- AuP10 in P-1: r2SCAN+rVV10 formation energy -0.03 eV per atom